Calculated properties

When VSe2 (R-3m) is calculated with rVV10, the cell volume V (hexagonal axes, Z = 3) is 190.4 Å³.

When Al2Cu (P2/m) is calculated with PBEsol, the unit cell volume (6 atoms) is 85.61 Å³.

When TlBiO4 (Cmmm) is calculated with r2SCAN (remark: doubtful: the cells may differ in a second way, such as a distortion that only some of them made, so their differences needn't come from the stated change), the cell volume V (12 atoms) is 171.5 Å³ and the volume per atom is 14.30 Å³.

When Zn2SSe (R3m) is calculated with PBEsol, the unit cell volume (hexagonal axes) is 248.3 Å³ and the number of formula units Z is 3.

When Be3MgSeTe3 (R3m) is calculated with r2SCAN+rVV10+SOC, the conventional cell volume (hexagonal axes) is 563.2 Å³, the number of formula units Z is 3 and the volume per atom is 23.47 Å³.

When PtNi4 (I4/mmm) is calculated with PBEsol, the cell volume V (Z = 2) is 114.5 Å³ and the volume per atom is 11.45 Å³.

When NiRhSb2Te2 (P-1) is calculated with PBEsol, the unit cell volume is 264.7 Å³ and the number of atoms in the cell is 12.

When Hf3Co (Cmcm) is calculated with r2SCAN, the unit cell volume (16 atoms) is 305.8 Å³.

When HfMoGe2 (Imm2) is calculated with LDA, the cell volume is 138.9 Å³ and the number of formula units Z is 2.

When MgRu2Al3 (P4/mmm) is calculated with r2SCAN, the cell volume is 88.31 Å³ and the number of atoms in the cell is 6.

When PbGe2ZrTe5 (P3m1) is calculated with rev-vdW-DF2, the unit-cell volume is 273.0 Å³ and the number of atoms in the cell is 9.

When In2AsSb (P3m1) is calculated with SevenNet-l3i5 (machine-learned potential), the conventional cell volume (4 atoms) is 132.0 Å³.

When ZrAs2O6F2 (P-3) is calculated with r2SCAN, the unit-cell volume is 176.1 Å³, the number of atoms in the cell is 11 and the volume per atom is 16.01 Å³.

We ran rVV10 on W3NbS6Te2 (Imm2) and found that its cell volume is 503.9 Å³, its number of atoms in the cell is 24 and its volume per atom is 20.99 Å³.

When Sr2TiTaO6 (I4/m) is calculated with r2SCAN, the cell volume V is 250.6 Å³ and the number of atoms in the cell is 20.

We ran HSE06 on WTaN2 (P3m1) and found that its conventional cell volume (Z = 1) is 49.19 Å³ and its volume per atom is 12.30 Å³.

We ran optB88-vdW on Bi4Te3SSe2 (Pm) and found that its unit-cell volume is 320.5 Å³ and its number of formula units Z is 1.

When K2PbUS4 (P2/m) is calculated with r2SCAN+rVV10, the volume of the unit cell (Z = 1) is 218.4 Å³.

When CsRbY2Se4 (P-6m2) is calculated with r2SCAN+rVV10, the unit cell volume is 248.0 Å³, the number of atoms in the cell is 8 and the volume per atom is 31.00 Å³.

We ran SevenNet-0 (machine-learned potential) on MgZnHF3 (Cmcm) and found that its volume of the unit cell (24 atoms) is 276.0 Å³.

When beta-HgS (F-43m) is calculated with Stillinger-Weber (force field), the cell volume is 201.0 Å³ and the number of atoms in the cell is 8.

When Ta3Ge2Si4 (C2) is calculated with PBE, the cell volume is 274.2 Å³ and the number of formula units Z is 2.

When Rh2O3 (R-3c) is calculated with PBE+D3, the cell volume V (hexagonal axes) is 319.5 Å³ and the number of atoms in the cell is 30.

When Ba4As3 (I-43d) is calculated with PBEsol, the unit cell volume is 961.6 Å³, the number of atoms in the cell is 28 and the volume per atom is 34.34 Å³.